When non-crystalline 76.5HfO2–23.5La2O3 (mol%) is calculated with r2SCAN+rVV10 (remark: a learned potential made the glass), the ε∞ is 4.29 and the zero-frequency dielectric constant is 23.9.
We ran DFT (r2SCAN) on tetragonal LaPtAuAl2 (space group P4/nmm, #129) and found that its calculated energy band gap is 0.00 eV.